DFT results

With PBE, we obtain for LaOs4Sb12 (Im-3) a cell volume (34 atoms) of 837.8 Å³ and a volume per atom of 24.64 Å³.